Compound, Space group, Functional, Result
Ta3Si, "I4/mmm, #139", DFT (r2SCAN), unit cell volume 134.7 Å³; number of atoms in the cell 8
Sr2PdCuSb2, "P-6m2, #187", r2SCAN+rVV10, unit cell volume (Z = 1) 158.4 Å³
β-quartz silicon(IV) oxide, -, PET-MAD-S 1.6 (machine-learned potential), unit cell volume 123.0 Å³; number of formula units Z 3
calcium zinc oxysulfide, "P6_3mc, #186", DFT (r2SCAN), unit cell volume (Z = 2) 138.3 Å³
Ir2TiSi, "P6_3/mmc, #194", DFT (r2SCAN), unit cell volume 119.2 Å³; number of atoms in the cell 8; volume per atom 14.90 Å³
indium monoantimonide, -, DFT (PBE), unit cell volume 295.7 Å³; number of formula units Z 4
MgYAg2, "P4/mmm, #123", HSE12s, unit cell volume (Z = 1) 86.82 Å³
VNbO4, "Cmmm, #65", PET-OMat-S (machine-learned potential), unit cell volume (12 atoms) 139.5 Å³
AuAg, Pmma, SevenNet-l3i5 (machine-learned potential), unit cell volume (Z = 2) 72.42 Å³; volume per atom 18.11 Å³
Zn2SnSiO6, "R3, #146", DFT (r2SCAN), unit cell volume (hexagonal axes) 304.0 Å³; number of formula units Z 3; volume per atom 10.13 Å³
CdSc4Hf(AsO4)6, "C2, #5", DFT (r2SCAN), unit cell volume 759.6 Å³; number of formula units Z 2
TaReMo2P4, "Pmm2, #25", MACE-MPA-0 (machine-learned potential), unit cell volume (Z = 1) 113.6 Å³; volume per atom 14.20 Å³
Rb2LiH2(BH4), P-4m2, DFT (r2SCAN), unit cell volume 146.7 Å³; number of atoms in the cell 10
In3AlBi4, "R3m, #160", HISS, unit cell volume (hexagonal axes) 863.5 Å³; number of atoms in the cell 24
TiNiGe, Pnma, DFT (PBE), unit cell volume (12 atoms) 168.3 Å³
Cu2GaAlSe2S2, "P1, #1", rMS-RPBEl, unit cell volume 163.2 Å³; number of formula units Z 1
Ba4PN, "P2/m, #10", r2SCAN+rVV10, unit cell volume 252.0 Å³; number of atoms in the cell 6; volume per atom 42.00 Å³
Sc2InGaS6, "P-3m1, #164", SevenNet-l3i5 (machine-learned potential), unit cell volume 228.9 Å³; number of atoms in the cell 10
PdAu2Sn, "Fm-3m, #225", DFT (PBEsol), unit cell volume (16 atoms) 281.9 Å³
KSiClO3, R3m, r2SCAN+rVV10, unit cell volume (hexagonal axes) 1423 Å³; number of formula units Z 12
BeSnN2, "Pmc2_1, #26", r2SCAN+rVV10, unit cell volume 87.60 Å³; number of formula units Z 2; volume per atom 10.95 Å³
Ti2Zn3Rh3, "Fmmm, #69", PET-OMAD-S (machine-learned potential), unit cell volume 441.8 Å³; number of atoms in the cell 32; volume per atom 13.81 Å³
Na2LiPS4, P-42m, hybrid DFT (HSE06), unit cell volume (Z = 1) 278.4 Å³
Cd3Ag3Sn2, "Pmm2, #25", DFT (PBE), unit cell volume (Z = 1) 177.1 Å³; volume per atom 22.14 Å³